DFT results

- BaPd2PtAs2 (space group I4/mmm): r2SCAN Vzz(Ba) 10.0 ×10²¹ V/m², quadrupole asymmetry parameter for barium 0.00, magnitude of e²qQ/h at the Ba site 57.1 MHz, highest ν_NQR(Ba) 28.6 MHz, Vzz(As) -8.18 ×10²¹ V/m², quadrupole asymmetry parameter for arsenic 0.00
- Mn6GeSi (space group Amm2): r2SCAN elastic modulus c44 86.0 GPa, elastic modulus c55 54.9 GPa, elastic modulus c66 57.7 GPa